Simulation summary

crystal	space group	theory	remark	result
Ru11Pt	Pmm2	GFN1-xTB (tight binding)	-	volume of the unit cell 172.9 Å³; number of atoms in the cell 12; volume per atom 14.40 Å³
CrO4SeSn	P21	r2SCAN+U+rVV10	-	volume of the unit cell (Z = 6) 595.1 Å³; volume per atom 14.17 Å³
Br4CaRa	C2/m	PBEsol	-	volume of the unit cell 408.1 Å³; number of formula units Z 2
La6NiW2O13Cl5	P-1	r2SCAN+rVV10	-	volume of the unit cell 824.6 Å³; number of atoms in the cell 54
Ag2Ca2Cu15	R-3m	r2SCAN	-	volume of the unit cell (hexagonal axes) 803.7 Å³; number of atoms in the cell 57
SnZn4Se2Te3	R3m	PET-MAD-S 1.6 (machine-learned potential)	doubtful: it relaxed to a cell whose proportions differ from the given one's by over 8%	volume of the unit cell (hexagonal axes, Z = 3) 880.0 Å³
GeTe5Y6	C2/m	r2SCAN+rVV10	-	volume of the unit cell (24 atoms) 684.0 Å³
AlAsInSb	R3m	PBE+D3	-	volume of the unit cell (hexagonal axes, 12 atoms) 351.9 Å³; volume per atom 29.32 Å³
CsLiTeCl6	P312	r2SCAN	-	volume of the unit cell (9 atoms) 302.4 Å³
AlB3Ga4P8	Pmm2	r2SCAN	-	volume of the unit cell 269.4 Å³; number of atoms in the cell 16
Y4Te5Se	C2/m	r2SCAN+rVV10	-	volume of the unit cell 666.8 Å³; number of formula units Z 2; volume per atom 33.34 Å³
B4FeNi7	Cmm2	HSE06	doubtful	volume of the unit cell 210.6 Å³; number of formula units Z 2
K2NbO6Ta	R3m	PET-OMat-S (machine-learned potential)	-	volume of the unit cell (hexagonal axes) 401.1 Å³; number of formula units Z 3
Ti4V4C3N	I4mm	BEEF-vdW	-	volume of the unit cell 277.8 Å³; number of formula units Z 2
LiPd2Sb2Ti	I-42d	PBE	-	volume of the unit cell 481.2 Å³; number of atoms in the cell 24; volume per atom 20.05 Å³
CdTaSbO6	F-43m	SevenNet-0+D3(BJ) (machine-learned potential)	-	volume of the unit cell (Z = 4) 485.1 Å³